[r2SCAN and r2SCAN+rVV10] rhombohedral ZnBeTe2 (R3m): highest polar longitudinal frequency = 483 cm-1